Crystal & Space group & Theory & Remark & Result \\
\hline
HfMoSe3Te & P3m1, #156 & optB88-vdW & - & unit cell volume (Z = 1) 147.9 Å³ \\
AuCs & #221 & DFT-PBEsol & - & unit cell volume 72.44 Å³; number of atoms in the cell 2 \\
PbHg3SSe3 & P3m1 & DFT-HSE06 & - & unit cell volume 247.1 Å³; number of formula units Z 1 \\
InGaP$_2$ & #156 & GFN1-xTB (tight binding) & - & unit cell volume 193.1 Å³; number of formula units Z 2 \\
In$_3$GaSb$_4$ & #215 & PBE+D3 & - & unit cell volume 274.2 Å³; number of formula units Z 1 \\
Na$_2$Bi$_2$SO$_3$ & #44 & PBE+D3(BJ) & - & unit cell volume 314.5 Å³; number of atoms in the cell 16; volume per atom 19.66 Å³ \\
BiVO4 & C2 & SevenNet-0+D3(BJ) (machine-learned potential) & - & unit cell volume 180.0 Å³; number of formula units Z 2; volume per atom 15.00 Å³ \\
CsAg$_2$F$_3$ & #71 & PET-MAD-S 1.6 (machine-learned potential) & - & unit cell volume (12 atoms) 227.9 Å³; volume per atom 18.99 Å³ \\
SiH$_4$ & #15 & rev-vdW-DF2 & - & unit cell volume (20 atoms) 250.8 Å³ \\
BaMnFeF$_7$ & #9 & r2SCAN+U & - & unit cell volume 539.6 Å³; number of formula units Z 4 \\
černýite (Cu$_2$CdSnS$_4$) & - & DFT-HSE06 & - & unit cell volume 344.4 Å³; number of formula units Z 2 \\
RbGaF$_4$ & #123 & DFT-PBEsol & doubtful: two programs disagree under PBEsol & unit cell volume 95.32 Å³; number of formula units Z 1; volume per atom 15.89 Å³ \\
NbSe$_4$ & #124 & DFT-r2SCAN & - & unit cell volume (Z = 2) 228.2 Å³ \\
Hf$_2$NH$_2$ & #164 & DFT-PBEsol & - & unit cell volume (5 atoms) 48.00 Å³ \\
Mg$_4$GeSe$_5$ & #87 & DFT (LDA) & - & unit cell volume 401.1 Å³; number of atoms in the cell 20; volume per atom 20.06 Å³ \\
RuTe$_7$S$_4$O$_{28}$ & #1 & r2SCAN+rVV10 & - & unit cell volume (Z = 1) 565.2 Å³ \\